First-principles data

[MS2] zirconium monosilicide in Fm-3m: formation energy per atom = -0.64 eV atom⁻¹ [expt.: ZrSi (FeB type, Pnma): formation enthalpy = -37 kcal/mol (298 K)]
[r2SCAN+rVV10] C8H11Cl3CuN4O3 in P-1: mh* (∥ b) = 6.3 m_e
[DFT-PBEsol] Al5 As3 N2 in Cm: density of states within about 0.2 eV of the Fermi energy = 0.059 states/eV per atom
[hybrid DFT (HSE06)] ordered GeSe0.5S0.5 in R-3m: net magnetic moment μ = 0.00 Bohr magnetons per atom
[r2SCAN+rVV10] Cl9 Cs3 Li2 Pu1 in P-3m1: local magnetic moment on Pu = 3.85 μB
[DFT (r2SCAN)] nickel trialuminide in P42/n: ε2 at 3 eV excluding the intraband (Drude) term = 16, ε2 at 5 eV excluding the intraband (Drude) term = 6.7
[DFT (r2SCAN)] Au1 Ir1 S2 in R-3m (remark: without LO-TO splitting): ω_max(Γ) = 458 cm-1
[r2SCAN with HSE06's shift] non-crystalline GeSb5Te4 (remark: a learned potential made the glass): RI at 1550 nm = 5.568
[r2SCAN+U] K2 O6 Pu1 U1 in Fm-3m: magnetic polarization J = 0.29 T
[DFT (r2SCAN)] LN in R3m: formation energy relative to the convex hull = 102 meV/atom, cohesive energy of the solid = 6.00 eV atom⁻¹, D_calc = 3.95 g/cc [expt.: LiNbO3 (R3c): density = 4.64 g/cm³ (298 K)]
[GW (G0W0@r2SCAN)] yttrium scandate in P63/mmc: calculated VBM–CBM gap = 5.79 eV [expt.: YScO3 (amorphous): band gap = 6.0 eV (film)]
[HSE06 + spin-orbit coupling] Ca2Bi2O2Se3 in C2/m, electrons: thermopower at 900 K for a doping level of 1e+18 cm⁻³ = -610 uV/K, thermopower at 900 K for a doping level of 1e+19 cm⁻³ = -509 uV/K, thermopower at 900 K for a doping level of 1e+20 cm⁻³ = -315 uV/K, thermopower at 900 K for a doping level of 1e+21 cm⁻³ = -134 uV/K